Calculated properties

crystal, symmetry, functional, ratio of upper to lower edge energy of the lowest-energy phonon gap with the r2SCAN meta-GGA (taken as 1 if gapless), zero-point vibrational energy (ZPVE) from the r2SCAN meta-GGA [meV per atom], "vib. entropy (298 K, r2SCAN) [J/(mol K)]", measured
Mg3Ba2F10, C2/m, "r²SCAN, harmonic", 1, 50.3, 366, -
Al5Cu6, Cmmm, "r²SCAN, harmonic", 1.2, 37.2, 338, -
Pd3Te4, C2/m, "r²SCAN, harmonic", 1, 19.8, 307.3, -
Bi2InTe4, R-3m, "r²SCAN+rVV10, harmonic", 1, 14.8, 357.7, -
ThAl2Ba3O8, P21, "r²SCAN, harmonic", 1.03, 59.5, 342, -
La2Ru, Pnma, "r²SCAN, harmonic", 1, 16.8, 144.3, -
GaGd3O, Pm-3m, "r²SCAN, harmonic", 2, 29.2, 195.5, -
BeSiS3, P42/mnm, "r²SCAN, harmonic", 1.12, 63.3, 98.5, -
cubic titanium trialuminide (TiAl3), -, "r²SCAN, harmonic", 1, 48.4, 87.6, "TiAl3 (γ, I4/mmm): standard entropy = 94.6 J/(mol K) (298 K)"
ZnNa2Br4, Pnma, "r²SCAN, harmonic", 1.12, 21.2, 311.5, -
LaIrO3, Pnma, "r²SCAN, harmonic", 1.07, 57.5, 114.5, -
Ti2CaSrO6, R3, "r²SCAN, harmonic", 1.29, 62.8, 200, -